Within DFT-r2SCAN, AlIn5P4Sb2 (Cm) is found to have an average Al-site bond length (4 nearest neighbors) of 2.485 angstrom.